First-principles data

With DFT-r2SCAN, we obtain for H2 O13 Ti6 (C2/m, No. 12) an electron density of states mass of 12 m_e, an effective density of conduction states at 300 K of 1.1e+21 per cm³, a distance to the next conduction band of 0.05 eV, a hole mass of 13 m_e, a hole density of states mass of 17 m_e and an effective density of valence states at 300 K of 1.8e+21 per cm³.

Calculations on Ni1 O10 Ta2 Te2 (P-1, No. 2) with r2SCAN+U yield an electron density of states mass of 3.0 m_e, an effective density of conduction states at 300 K of 1.3e+20 per cm³, a distance to the next conduction band of its spin of 0.02 eV, a hole mass of 8.8 m_e, a hole density of states mass of 7.7 m_e and an effective density of valence states at 300 K of 5.3e+20 per cm³.

With DFT-r2SCAN, we obtain for As2 Ba2 Mn2 O1 (C2/m, No. 12) an electron density of states mass of 0.80 m_e, an effective density of conduction states at 300 K of 1.8e+19 per cm³, a distance to the next conduction band of its spin of 0.60 eV, a hole mass of 0.69 m_e, a hole density of states mass of 1.7 m_e and an effective density of valence states at 300 K of 5.4e+19 per cm³.

Calculations on Br6 Sr1 Tl1 U1 (P-31c, No. 163) with r2SCAN+U yield an electron density of states mass of 2.7 m_e, an effective density of conduction states at 300 K of 1.1e+20 per cm³, a distance to the next conduction band of its spin of 0.00 eV, a distance to the conduction bottom of the other spin of 0.35 eV, a hole density of states mass of 28 m_e and an effective density of valence states at 300 K of 3.8e+21 per cm³.

With r2SCAN+U+rVV10, we obtain for Cl3 Fe1 Tl1 (C2/m, No. 12) an electron density of states mass of 17 m_e, an effective density of conduction states at 300 K of 1.7e+21 per cm³, a distance to the next conduction band of its spin of 0.00 eV, a hole mass of 41 m_e, a hole density of states mass of 16 m_e and an effective density of valence states at 300 K of 1.6e+21 per cm³.

Calculations on Gd6PoO12 (R-3) with DFT-r2SCAN yield an electron density of states mass of 1.2 m_e, an effective density of conduction states at 300 K of 3.3e+19 per cm³, a distance to the next conduction band of its spin of 3.08 eV, a hole mass of 5.5 m_e, a hole density of states mass of 15 m_e and an effective density of valence states at 300 K of 1.5e+21 per cm³.

With DFT-r2SCAN, we obtain for Cs2KBO3 (C2) an electron density of states mass of 0.52 m_e, an effective density of conduction states at 300 K of 9.4e+18 per cm³, a distance to the next conduction band of 1.28 eV, a hole mass of 22 m_e, a hole density of states mass of 12 m_e and an effective density of valence states at 300 K of 1.1e+21 per cm³.

With DFT-r2SCAN, we obtain for Ag2 Eu1 F2 Sr1 Te2 (P4mm, No. 99) an electron density of states mass of 0.16 m_e, an effective density of conduction states at 300 K of 1.6e+18 per cm³, a distance to the next conduction band of its spin of 1.05 eV, a distance to the conduction bottom of the other spin of 0.14 eV, a hole density of states mass of 28 m_e and an effective density of valence states at 300 K of 3.7e+21 per cm³.

With DFT-r2SCAN, we obtain for Al1 Eu1 F5 (Immm, No. 71) an electron density of states mass of 0.35 m_e, an effective density of conduction states at 300 K of 5.2e+18 per cm³, a distance to the next conduction band of its spin of 1.11 eV, a distance to the conduction bottom of the other spin of 0.31 eV and a distance to the next valence band of its spin of 0.00 eV.

With DFT-r2SCAN, we obtain for beta-LaSc3(BO3)4 (R32, No. 155) an electron density of states mass of 39 m_e, an effective density of conduction states at 300 K of 6e+21 per cm³, a distance to the next conduction band of 0.00 eV, a hole mass of 2.1 m_e, a hole density of states mass of 1.9 m_e and an effective density of valence states at 300 K of 6.4e+19 per cm³.

Calculations on O7 P4 Se1 (P-1, No. 2) with r2SCAN+rVV10 yield an electron density of states mass of 2.7 m_e, an effective density of conduction states at 300 K of 1.1e+20 per cm³, a distance to the next conduction band of 0.07 eV, a hole mass of 4.0 m_e, a hole density of states mass of 4.0 m_e and an effective density of valence states at 300 K of 2e+20 per cm³.

Calculations on O12 P3 Sn1 Ta1 (R3c, No. 161) with DFT-r2SCAN yield an electron density of states mass of 5.6 m_e, an effective density of conduction states at 300 K of 3.3e+20 per cm³, a distance to the next conduction band of 0.03 eV, a hole mass of 5.1 m_e, a hole density of states mass of 3.9 m_e and an effective density of valence states at 300 K of 1.9e+20 per cm³.

Calculations on Ag1 O1 Se1 Y1 (P4/nmm, No. 129) with DFT-r2SCAN yield an electron density of states mass of 0.27 m_e, an effective density of conduction states at 300 K of 3.5e+18 per cm³, a distance to the next conduction band of 1.59 eV, a hole mass of 0.70 m_e, a hole density of states mass of 2.8 m_e and an effective density of valence states at 300 K of 1.2e+20 per cm³.

Calculations on Ca1 Na1 Sn1 Tl1 (F-43m, No. 216) with DFT-r2SCAN yield an electron density of states mass of 1.2 m_e, an effective density of conduction states at 300 K of 3.4e+19 per cm³, a distance to the next conduction band of 0.36 eV, a hole mass of 0.12 m_e, a hole density of states mass of 1.3 m_e and an effective density of valence states at 300 K of 3.5e+19 per cm³.

Calculations on Dy1 Li2 Se4 Tm1 (P2/m, No. 10) with DFT-r2SCAN yield an electron density of states mass of 0.93 m_e, an effective density of conduction states at 300 K of 2.3e+19 per cm³, a distance to the next conduction band of 0.02 eV, a hole mass of 0.77 m_e, a hole density of states mass of 2.2 m_e and an effective density of valence states at 300 K of 8.2e+19 per cm³.

Calculations on H1 Hg1 N1 O4 (P21/c, No. 14) with r2SCAN+rVV10 yield an electron density of states mass of 0.67 m_e, an effective density of conduction states at 300 K of 1.4e+19 per cm³, a distance to the next conduction band of 1.18 eV, a hole mass of 8.9 m_e, a hole density of states mass of 15 m_e and an effective density of valence states at 300 K of 1.4e+21 per cm³.